{"formula": "AgCo2Cu", "sg": "P2/m, monoclinic", "xc": "SCAN", "remark": "another spin order may be lower", "total magnetic moment [μB/formula unit]": 3.59}
{"formula": "BaK5Nb6O18", "sg": "Immm, orthorhombic", "xc": "r²SCAN", "net magnetic moment [μB per formula unit]": 0.00}
{"formula": "Li3O6Ti2V", "sg": "C2/m, monoclinic", "xc": "r²SCAN", "net moment per formula unit [μB]": 0.00}
{"formula": "AsBrV", "sg": "P3m1, trigonal", "xc": "r²SCAN", "remark": "another spin order may be lower", "net magnetisation per formula unit [Bohr magnetons]": 1.1}
{"formula": "KNaMn4As4", "sg": "P4/mmm", "xc": "r²SCAN", "total spin moment [μB/formula unit]": 0.00}
{"formula": "Sc5MgIn3", "sg": "P63/mcm", "xc": "r²SCAN", "remark": "the magnetic order is undecided", "total magnetic moment [μB per formula unit]": 0.00}
{"formula": "AuCl3Rb", "sg": "I4/mmm, tetragonal", "xc": "r2SCAN+rVV10", "total magnetic moment [μB per formula unit]": 0.00}
{"formula": "Mn4NiPt", "sg": "Cmmm, orthorhombic", "xc": "LDA", "remark": "doubtful: the run may have ended in a false, metastable or unconverged electronic or spin state; another spin order may be lower", "total spin moment per formula unit [μB]": 1.39}
{"formula": "Co5Fe2NiPt", "sg": "Cm, monoclinic", "xc": "PBEsol", "remark": "another spin order may be lower", "magnetic moment per formula unit [μB]": 14.37}
{"formula": "Mo5ReSe8Y", "sg": "P1, triclinic", "xc": "r²SCAN", "total spin moment [μB per formula unit]": 0.00}
{"formula": "yttrium bromide (YBr3)", "sg": "R-3, rhombohedral", "xc": "r2SCAN+D4", "magnetic moment [μB per formula unit]": 0.00}
{"formula": "Al2InY2", "sg": "P4/mbm, tetragonal", "xc": "r2SCAN+rVV10", "magnetic moment [μB/formula unit]": 0.00}
{"formula": "B2O5Pb2", "sg": "P-1, triclinic", "xc": "r²SCAN", "net moment [μB/formula unit]": 0.00}
{"formula": "SbVSe4", "sg": "P3m1", "xc": "r2SCAN+rVV10", "remark": "another spin order may be lower", "magnetic moment [μB/formula unit]": 1.12}
{"formula": "Hf2O3S", "sg": "P4/nmm, tetragonal", "xc": "r2SCAN+rVV10", "net moment [μB/formula unit]": 0.00}
{"formula": "gamma′-Ni3Al", "sg": "Pm-3m", "xc": "HSEsol", "net magnetisation per formula unit [Bohr magnetons]": 1.20}